When KPO$_3$ [P2$_1$/c, #14] is calculated with r2SCAN shifted to the HSE06 gap, the optical absorption edge at 1 μm⁻¹ (direct transitions only) is 8.06 eV, the calculated E$_{onset}$ − E$_g$ is 1.02 eV, the optical absorption edge at 10 μm⁻¹ (direct transitions only) is 9.06 eV, the direct absorption coefficient at 589 nm is 0.00 per μm and the ideal PCE at 0.5 μm absorber thickness (direct transitions only) is 0.0 %. When CdH$_2$P$_2$O$_7$ [C2/c, #15] is calculated with r2SCAN shifted to the HSE06 gap, the optical absorption edge at 1 μm⁻¹ (direct transitions only) is 6.94 eV, the calculated E$_{onset}$ − E$_g$ is 0.43 eV, the optical absorption edge at 10 μm⁻¹ (direct transitions only) is 8.12 eV, the direct absorption coefficient at 589 nm is 0.00 per μm and the ideal PCE at 0.5 μm absorber thickness (direct transitions only) is 0.0 %. When C14H12N2O [P-1] is calculated with r2SCAN+rVV10 shifted to the HSE06 gap, the optical absorption edge at 1 μm⁻¹ (direct transitions only) is 3.50 eV, the calculated E$_{onset}$ − E$_g$ is 0.04 eV, the optical absorption edge at 10 μm⁻¹ (direct transitions only) is 3.54 eV, the direct absorption coefficient at 589 nm is 0.00 per μm and the ideal PCE at 0.5 μm absorber thickness (direct transitions only) is 1.2 %. When CsKSiSe3 [C2/m] is calculated with r2SCAN+rVV10 shifted to the HSE06 gap, the optical absorption edge at 1 μm⁻¹ (direct transitions only) is 3.41 eV, the calculated E$_{onset}$ − E$_g$ is 0.45 eV, the optical absorption edge at 10 μm⁻¹ (direct transitions only) is 4.15 eV, the direct absorption coefficient at 589 nm is 0.00 per μm and the ideal PCE at 0.5 μm absorber thickness (direct transitions only) is 1.5 %. We ran r2SCAN+rVV10 shifted to the HSE06 gap on C$_4$H$_4$O$_2$N$_2$ [P-1, #2] and found that its optical absorption edge at 1 μm⁻¹ (direct transitions only) is 3.58 eV, its calculated E$_{onset}$ − E$_g$ is 0.19 eV, its optical absorption edge at 10 μm⁻¹ (direct transitions only) is 3.88 eV, its direct absorption coefficient at 589 nm is 0.00 per μm and its ideal PCE at 0.5 μm absorber thickness (direct transitions only) is 0.9 %. When calcium ferrite-type CaAl2O4 [Pnma] is calculated with r2SCAN shifted to the HSE06 gap, the optical absorption edge at 1 μm⁻¹ (direct transitions only) is 7.25 eV, the calculated E$_{onset}$ − E$_g$ is 0.50 eV, the optical absorption edge at 10 μm⁻¹ (direct transitions only) is 8.25 eV, the direct absorption coefficient at 589 nm is 0.00 per μm and the ideal PCE at 0.5 μm absorber thickness (direct transitions only) is 0.0 %. We ran r2SCAN+rVV10 shifted to the HSE06 gap on TlSrBr$_3$ [P2$_1$/m, #11] and found that its optical absorption edge at 1 μm⁻¹ (direct transitions only) is 4.74 eV, its calculated E$_{onset}$ − E$_g$ is 0.34 eV, its optical absorption edge at 10 μm⁻¹ (direct transitions only) is 5.14 eV, its direct absorption coefficient at 589 nm is 0.00 per μm and its ideal PCE at 0.5 μm absorber thickness (direct transitions only) is 0.0 %. When Mg$_2$SeS [R-3m, #166] is calculated with r2SCAN shifted to the HSE06 gap, the optical absorption edge at 1 μm⁻¹ (direct transitions only) is 3.92 eV, the calculated E$_{onset}$ − E$_g$ is 1.03 eV, the optical absorption edge at 10 μm⁻¹ (direct transitions only) is 5.04 eV, the direct absorption coefficient at 589 nm is 0.00 per μm and the ideal PCE at 0.5 μm absorber thickness (direct transitions only) is 0.1 %. We ran r2SCAN shifted to the HSE06 gap + spin-orbit coupling on NaTlIBr [R3m, #160] and found that its optical absorption edge at 1 μm⁻¹ (direct transitions only) is 3.50 eV, its calculated E$_{onset}$ − E$_g$ is 0.55 eV, its optical absorption edge at 10 μm⁻¹ (direct transitions only) is 3.75 eV, its direct absorption coefficient at 589 nm is 0.00 per μm and its ideal PCE at 0.5 μm absorber thickness (direct transitions only) is 1.0 %. We ran r2SCAN+rVV10 shifted to the HSE06 gap on C$_{11}$H$_{17}$N$_5$O$_5$ [C2, #5] and found that its optical absorption edge at 1 μm⁻¹ (direct transitions only) is 4.27 eV, its calculated E$_{onset}$ − E$_g$ is 0.23 eV, its optical absorption edge at 10 μm⁻¹ (direct transitions only) is 4.31 eV, its direct absorption coefficient at 589 nm is 0.00 per μm and its ideal PCE at 0.5 μm absorber thickness (direct transitions only) is 0.0 %. We ran r2SCAN shifted to the HSE06 gap on ZnGeN$_2$ [P2$_1$/c, #14] and found that its optical absorption edge at 1 μm⁻¹ (direct transitions only) is 3.08 eV, its calculated E$_{onset}$ − E$_g$ is 0.05 eV, its optical absorption edge at 10 μm⁻¹ (direct transitions only) is 4.18 eV, its direct absorption coefficient at 589 nm is 0.00 per μm and its ideal PCE at 0.5 μm absorber thickness (direct transitions only) is 3.7 %. When CsMoO(P$_2$O$_7$) [P2$_1$/c, #14] is calculated with r2SCAN+U shifted to the HSE06 gap, the optical absorption edge at 1 μm⁻¹ (direct transitions only) is 3.26 eV, the calculated E$_{onset}$ − E$_g$ is 0.02 eV, the optical absorption edge at 10 μm⁻¹ (direct transitions only) is 4.91 eV, the direct absorption coefficient at 589 nm is 0.00 per μm and the ideal PCE at 0.5 μm absorber thickness (direct transitions only) is 1.3 %. When YAcBi$_2$O$_6$ [R3, #146] is calculated with r2SCAN shifted to the HSE06 gap, the optical absorption edge at 1 μm⁻¹ (direct transitions only) is 4.34 eV, the calculated E$_{onset}$ − E$_g$ is 0.11 eV, the optical absorption edge at 10 μm⁻¹ (direct transitions only) is 4.43 eV, the direct absorption coefficient at 589 nm is 0.00 per μm and the ideal PCE at 0.5 μm absorber thickness (direct transitions only) is 0.0 %. We ran r2SCAN+rVV10 shifted to the HSE06 gap on C24H36N10Ni [P-1] and found that its optical absorption edge at 1 μm⁻¹ (direct transitions only) is 3.87 eV, its calculated E$_{onset}$ − E$_g$ is 0.18 eV, its optical absorption edge at 10 μm⁻¹ (direct transitions only) is 4.52 eV, its direct absorption coefficient at 589 nm is 0.00 per μm and its ideal PCE at 0.5 μm absorber thickness (direct transitions only) is 0.1 %. We ran r2SCAN+rVV10 shifted to the HSE06 gap on C$_{17}$H$_{15}$NS [P2$_1$, #4] and found that its optical absorption edge at 1 μm⁻¹ (direct transitions only) is 3.40 eV, its calculated E$_{onset}$ − E$_g$ is 0.00 eV, its optical absorption edge at 10 μm⁻¹ (direct transitions only) is 3.45 eV, its direct absorption coefficient at 589 nm is 0.00 per μm and its ideal PCE at 0.5 μm absorber thickness (direct transitions only) is 1.6 %. We ran r2SCAN+U shifted to the HSE06 gap on Mg$_3$CoO$_4$ [Cmmm, #65] and found that its optical absorption edge at 1 μm⁻¹ (direct transitions only) is 4.64 eV, its calculated E$_{onset}$ − E$_g$ is 0.24 eV, its direct absorption coefficient at 589 nm is 0.00 per μm and its ideal PCE at 0.5 μm absorber thickness (direct transitions only) is 0.0 %. We ran r2SCAN+rVV10 shifted to the HSE06 gap on PaO$_2$Br [Cmcm, #63] and found that its optical absorption edge at 1 μm⁻¹ (direct transitions only) is 4.03 eV, its calculated E$_{onset}$ − E$_g$ is 0.19 eV, its optical absorption edge at 10 μm⁻¹ (direct transitions only) is 4.17 eV, its direct absorption coefficient at 589 nm is 0.00 per μm and its ideal PCE at 0.5 μm absorber thickness (direct transitions only) is 0.0 %. We ran r2SCAN shifted to the HSE06 gap on BaZn$_2$(SeO$_3$)$_2$Cl$_2$ [R-3m, #166] and found that its optical absorption edge at 1 μm⁻¹ (direct transitions only) is 5.81 eV, its calculated E$_{onset}$ − E$_g$ is 0.12 eV, its optical absorption edge at 10 μm⁻¹ (direct transitions only) is 6.26 eV, its direct absorption coefficient at 589 nm is 0.00 per μm and its ideal PCE at 0.5 μm absorber thickness (direct transitions only) is 0.0 %. When C14H15NO3 [P21] is calculated with r2SCAN+rVV10 shifted to the HSE06 gap, the optical absorption edge at 1 μm⁻¹ (direct transitions only) is 5.07 eV, the calculated E$_{onset}$ − E$_g$ is 0.04 eV, the optical absorption edge at 10 μm⁻¹ (direct transitions only) is 5.10 eV, the direct absorption coefficient at 589 nm is 0.00 per μm and the ideal PCE at 0.5 μm absorber thickness (direct transitions only) is 0.0 %. When Rb$_4$Br$_3$F [P2/c, #13] is calculated with r2SCAN+rVV10 shifted to the HSE06 gap, the optical absorption edge at 1 μm⁻¹ (direct transitions only) is 5.46 eV, the calculated E$_{onset}$ − E$_g$ is 0.10 eV, the optical absorption edge at 10 μm⁻¹ (direct transitions only) is 6.65 eV, the direct absorption coefficient at 589 nm is 0.00 per μm and the ideal PCE at 0.5 μm absorber thickness (direct transitions only) is 0.0 %. When C12H12N4O3 [P-1] is calculated with r2SCAN+rVV10 shifted to the HSE06 gap, the optical absorption edge at 1 μm⁻¹ (direct transitions only) is 3.00 eV, the calculated E$_{onset}$ − E$_g$ is 0.15 eV, the optical absorption edge at 10 μm⁻¹ (direct transitions only) is 3.28 eV, the direct absorption coefficient at 589 nm is 0.00 per μm and the ideal PCE at 0.5 μm absorber thickness (direct transitions only) is 4.4 %. When GaP$_3$O$_9$ [Cc, #9] is calculated with r2SCAN shifted to the HSE06 gap, the optical absorption edge at 1 μm⁻¹ (direct transitions only) is 7.84 eV, the calculated E$_{onset}$ − E$_g$ is 0.58 eV, the optical absorption edge at 10 μm⁻¹ (direct transitions only) is 8.70 eV, the direct absorption coefficient at 589 nm is 0.00 per μm and the ideal PCE at 0.5 μm absorber thickness (direct transitions only) is 0.0 %. When CsScV$_2$O$_7$ [C2, #5] is calculated with r2SCAN shifted to the HSE06 gap, the optical absorption edge at 1 μm⁻¹ (direct transitions only) is 5.09 eV, the calculated E$_{onset}$ − E$_g$ is 0.05 eV, the optical absorption edge at 10 μm⁻¹ (direct transitions only) is 5.32 eV, the direct absorption coefficient at 589 nm is 0.00 per μm and the ideal PCE at 0.5 μm absorber thickness (direct transitions only) is 0.0 %. When C$_{18}$H$_{32}$CdN$_6$O$_8$ [C2, #5] is calculated with r2SCAN+rVV10 shifted to the HSE06 gap, the optical absorption edge at 1 μm⁻¹ (direct transitions only) is 6.32 eV, the calculated E$_{onset}$ − E$_g$ is 0.04 eV, the optical absorption edge at 10 μm⁻¹ (direct transitions only) is 6.55 eV, the direct absorption coefficient at 589 nm is 0.00 per μm and the ideal PCE at 0.5 μm absorber thickness (direct transitions only) is 0.0 %. We ran r2SCAN shifted to the HSE06 gap on LiAg2CuCl4 [Pmn21] and found that its optical absorption edge at 1 μm⁻¹ (direct transitions only) is 2.85 eV, its calculated E$_{onset}$ − E$_g$ is 0.06 eV, its optical absorption edge at 10 μm⁻¹ (direct transitions only) is 5.00 eV, its direct absorption coefficient at 589 nm is 0.00 per μm and its ideal PCE at 0.5 μm absorber thickness (direct transitions only) is 6.1 %. We ran r2SCAN+rVV10 shifted to the HSE06 gap on LuInBr$_6$ [C2, #5] and found that its optical absorption edge at 1 μm⁻¹ (direct transitions only) is 3.91 eV, its calculated E$_{onset}$ − E$_g$ is 0.13 eV, its optical absorption edge at 10 μm⁻¹ (direct transitions only) is 4.12 eV, its direct absorption coefficient at 589 nm is 0.00 per μm and its ideal PCE at 0.5 μm absorber thickness (direct transitions only) is 0.1 %. When CsRbSiSeS$_2$ [C2/m, #12] is calculated with r2SCAN+rVV10 shifted to the HSE06 gap, the optical absorption edge at 1 μm⁻¹ (direct transitions only) is 4.11 eV, the calculated E$_{onset}$ − E$_g$ is 0.48 eV, the optical absorption edge at 10 μm⁻¹ (direct transitions only) is 4.62 eV, the direct absorption coefficient at 589 nm is 0.00 per μm and the ideal PCE at 0.5 μm absorber thickness (direct transitions only) is 0.0 %. When RbSiAsS4 [P21/m] is calculated with r2SCAN+rVV10 shifted to the HSE06 gap, the optical absorption edge at 1 μm⁻¹ (direct transitions only) is 3.21 eV, the calculated E$_{onset}$ − E$_g$ is 0.28 eV, the optical absorption edge at 10 μm⁻¹ (direct transitions only) is 3.53 eV, the direct absorption coefficient at 589 nm is 0.00 per μm and the ideal PCE at 0.5 μm absorber thickness (direct transitions only) is 2.7 %. We ran r2SCAN+rVV10 shifted to the HSE06 gap on C$_{12}$H$_{21}$NO [P2$_1$, #4] and found that its optical absorption edge at 1 μm⁻¹ (direct transitions only) is 5.61 eV, its calculated E$_{onset}$ − E$_g$ is 0.29 eV, its optical absorption edge at 10 μm⁻¹ (direct transitions only) is 6.43 eV, its direct absorption coefficient at 589 nm is 0.00 per μm and its ideal PCE at 0.5 μm absorber thickness (direct transitions only) is 0.0 %. We ran r2SCAN+rVV10 shifted to the HSE06 gap on (H$_3$O)$_2$SiF$_6$·2H$_2$O [P2$_1$/c, #14] and found that its optical absorption edge at 1 μm⁻¹ (direct transitions only) is 9.23 eV, its calculated E$_{onset}$ − E$_g$ is 0.45 eV, its optical absorption edge at 10 μm⁻¹ (direct transitions only) is 10.18 eV, its direct absorption coefficient at 589 nm is 0.00 per μm and its ideal PCE at 0.5 μm absorber thickness (direct transitions only) is 0.0 %. We ran r2SCAN shifted to the HSE06 gap on LaScO3 [I4/mcm] and found that its optical absorption edge at 1 μm⁻¹ (direct transitions only) is 5.51 eV, its calculated E$_{onset}$ − E$_g$ is 0.82 eV, its optical absorption edge at 10 μm⁻¹ (direct transitions only) is 5.76 eV, its direct absorption coefficient at 589 nm is 0.00 per μm and its ideal PCE at 0.5 μm absorber thickness (direct transitions only) is 0.0 %. We ran r2SCAN+rVV10 shifted to the HSE06 gap on C₁₄H₈AgN₅ [C2/c] and found that its optical absorption edge at 1 μm⁻¹ (direct transitions only) is 2.81 eV, its calculated E$_{onset}$ − E$_g$ is 0.10 eV, its optical absorption edge at 10 μm⁻¹ (direct transitions only) is 4.26 eV, its direct absorption coefficient at 589 nm is 0.00 per μm and its ideal PCE at 0.5 μm absorber thickness (direct transitions only) is 5.9 %.